At the phonons alone in r2SCAN, at 300 K level, cubic Na2Au (space group Fm-3m) shows a mean free path of electrons at 300 K in r2SCAN of 4.0 nm.
According to phonons alone in r2SCAN, at 300 K, orthorhombic TaNi2TeSe (space group Pnma) has a mean free path of electrons at 300 K in r2SCAN of 3.3 nm.
At the phonons alone in r2SCAN, at 300 K level, orthorhombic ScHf5Si4 (space group Amm2) shows a mean free path of electrons at 300 K in r2SCAN of 3.5 nm.
At the phonons alone in r2SCAN, at 300 K level, Li2PdAg2 (space group P4/mmm) shows a mean free path of electrons at 300 K in r2SCAN of 26.1 nm.